DFT results

Cr2Ta2O11 [R-3m] was studied in r2SCAN+rVV10 shifted to the HSE06 gap, where its lowest photon energy with direct absorption coefficient α_dir ≥ 1 μm⁻¹ equals 3.22 eV, its calculated offset of the absorption onset above the band gap equals 0.04 eV, its lowest photon energy with direct absorption coefficient α_dir ≥ 10 μm⁻¹ equals 3.81 eV, its optical absorption coefficient for vertical transitions at a wavelength of 589 nm equals 0.00 per μm and its ideal solar cell efficiency η (thickness L = 0.5 μm, direct absorption) equals 2.6 %. Within r2SCAN+rVV10 shifted to the HSE06 gap, CuF2·2H2O [C2/m] is found to have a lowest photon energy with direct absorption coefficient α_dir ≥ 1 μm⁻¹ of 5.30 eV, a calculated offset of the absorption onset above the band gap of 0.03 eV, a lowest photon energy with direct absorption coefficient α_dir ≥ 10 μm⁻¹ of 5.90 eV, an optical absorption coefficient for vertical transitions at a wavelength of 589 nm of 0.00 per μm and an ideal solar cell efficiency η (thickness L = 0.5 μm, direct absorption) of 0.0 %. SrCa5S6 [C2/m] was studied in r2SCAN shifted to the HSE06 gap, where its lowest photon energy with direct absorption coefficient α_dir ≥ 1 μm⁻¹ equals 4.17 eV, its calculated offset of the absorption onset above the band gap equals 0.75 eV, its lowest photon energy with direct absorption coefficient α_dir ≥ 10 μm⁻¹ equals 4.30 eV, its optical absorption coefficient for vertical transitions at a wavelength of 589 nm equals 0.00 per μm and its ideal solar cell efficiency η (thickness L = 0.5 μm, direct absorption) equals 0.0 %. C3H7MnNO7 [P2_12_12_1] was studied in r2SCAN+U+rVV10 shifted to the HSE06 gap, where its lowest photon energy with direct absorption coefficient α_dir ≥ 1 μm⁻¹ equals 4.99 eV, its calculated offset of the absorption onset above the band gap equals 0.06 eV, its lowest photon energy with direct absorption coefficient α_dir ≥ 10 μm⁻¹ equals 6.62 eV, its optical absorption coefficient for vertical transitions at a wavelength of 589 nm equals 0.00 per μm and its ideal solar cell efficiency η (thickness L = 0.5 μm, direct absorption) equals 0.0 %.